First-principles data

crystal; symmetry; case; functional; remark; result
Ge2 La2 Pd1; C2/m; -; DFT-HSE06; -; density of states within about 0.2 eV of the Fermi level 0.379 states/eV per atom
HfSTe; R-3m; at 6 GPa; rev-vdW-DF2; -; density of states within about 0.2 eV of the Fermi level 0.298 states/eV per atom
Sc4Ru3Fe; I4/mmm; (100) surface, 11.2 Å film; DFT-r2SCAN; -; "density of states within about 0.2 eV of the Fermi level 0.610 states/eV per atom; largest spin moment on one atom 3.151 μB"
Hf1 Ni1 Zn1; I4mm; -; r²SCAN+rVV10; -; "density of states within about 0.2 eV of the Fermi level 0.556 states/eV per atom; mean Fermi velocity 2.437 10⁵ m/s; Drude plasma energy (mean over directions) 2.573 eV; Drude plasma energy (in the basal plane) 2.678 eV; Drude plasma energy (along c) 2.350 eV; resistivity times mean free path, ρλ (mean over directions) 21.26 10⁻¹⁶ Ω m²"
Ge1 Ni7; Fm-3m; -; WC; -; "density of states within about 0.2 eV of the Fermi level 1.326 states/eV per atom; spin polarisation near the Fermi level -61.57 %; largest spin moment on one atom 0.536 μB"
C3 Hf2 Nb2; R3m; lattice fixed to that of Cr2Hf2C3; DFT-PBEsol; -; density of states within about 0.2 eV of the Fermi level 0.413 states/eV per atom
Au1 In2 Ni2; P3m1; under 4 GPa pressure; DFT-HSE06; -; density of states within about 0.2 eV of the Fermi level 0.344 states/eV per atom
Au3 Ga3 Se4 Te2; -; 2D slab, lattice fixed to that of In3Ga3Se4Te2; PBEsol+D3(BJ); -; density of states within about 0.2 eV of the Fermi level 0.334 states/eV per atom
Co3 Ir3 Ta1 W1; Amm2; under 20 GPa pressure; v2-sregTM; -; "density of states within about 0.2 eV of the Fermi level 0.492 states/eV per atom; spin polarisation near the Fermi level 10.32 %; largest spin moment on one atom 0.841 μB"
Mo; Im-3m; -; DFT-r2SCAN; -; "density of states within about 0.2 eV of the Fermi level 0.570 states/eV per atom; mean Fermi velocity 8.379 10⁵ m/s"
YPt2B2C (yttrium platinum borocarbide); I4/mmm; -; HSE12; -; density of states within about 0.2 eV of the Fermi level 0.252 states/eV per atom
Hf1 Sb1 V1; I4/mmm; (110) plane strained biaxially by +1%; DFT-HSE06; -; "density of states within about 0.2 eV of the Fermi level 0.380 states/eV per atom; energy relative to the unstrained cell 4.132 meV/atom; mean in-plane stress, positive in tension 3.406 GPa"
Ca1 Cu1 Ga2 Pt1(100) surface; I-4m2; 8.2 Å thick film; DFT-r2SCAN; -; density of states within about 0.2 eV of the Fermi level 0.385 states/eV per atom
Au2 Bi1 In1; P4/mmm; uniaxial ε_[100] = -2.25%, ε_⊥ = 0; PBEsol+D3; -; "density of states within about 0.2 eV of the Fermi level 0.420 states/eV per atom; mean Fermi velocity 10.17 10⁵ m/s"
Hf2V3Pt; R-3m; -; DFT-r2SCAN; -; "density of states within about 0.2 eV of the Fermi level 0.779 states/eV per atom; Drude plasma energy (mean over directions) 3.212 eV; Drude plasma energy (in the basal plane) 3.485 eV; Drude plasma energy (along c) 2.582 eV; resistivity times mean free path, ρλ (mean over directions) 13.96 10⁻¹⁶ Ω m²; resistivity times mean free path, ρλ (in the basal plane) 12.21 10⁻¹⁶ Ω m²"
ordered Ta0.8Nb0.2Mo; P4/mmm; -; DFT-HSE06; -; density of states within about 0.2 eV of the Fermi level 0.562 states/eV per atom
Ag5 Li3; P4/mmm; +1% biaxial strain in (110), no Poisson relaxation; DFT-PBEsol; -; "density of states within about 0.2 eV of the Fermi level 0.341 states/eV per atom; energy relative to the unstrained cell 0.677 meV/atom; mean in-plane stress, positive in tension 0.904 GPa"
N1 Zn1 Zr2; R-3m; -; r²SCAN+SOC; -; "density of states within about 0.2 eV of the Fermi level 0.469 states/eV per atom; mean Fermi velocity 3.930 10⁵ m/s"
Ce1 Cu2 Li1 P2; -; (11-20)-oriented film, ca. 8 Å thick, outermost cerium exchanged for lutetium; DFT-PBEsol; doubtful; density of states within about 0.2 eV of the Fermi level 0.766 states/eV per atom
Gd1 Sc1 Si1; I4/mmm; (001) plane strained biaxially by +4.5%; DFT-PBEsol; -; "density of states within about 0.2 eV of the Fermi level 0.964 states/eV per atom; spin polarisation near the Fermi level 11.51 %; largest spin moment on one atom 6.970 μB; energy relative to the unstrained cell 39.72 meV/atom; mean in-plane stress, positive in tension 5.944 GPa"
Co1 Fe5 Ni3 Pt1; P4mm; -; PBEsol+SOC; -; "density of states within about 0.2 eV of the Fermi level 0.861 states/eV per atom; largest spin moment on one atom 2.658 μB; largest orbital moment on one atom, in size 0.088 μB"
ScGe; Cmcm; +3% shear strain between [001] and [100]; DFT-r2SCAN; -; "density of states within about 0.2 eV of the Fermi level 0.471 states/eV per atom; mean Fermi velocity 4.738 10⁵ m/s; energy relative to the unstrained cell 5.557 meV/atom; shear stress 3.127 GPa"
Ir5 Mg1 W4(110) surface; P4/mmm; 5.9 Å thick film; vdW-DF2; doubtful; density of states within about 0.2 eV of the Fermi level 0.856 states/eV per atom
ZrPtAg; I4mm; -; PBEsol+SOC; -; density of states within about 0.2 eV of the Fermi level 0.409 states/eV per atom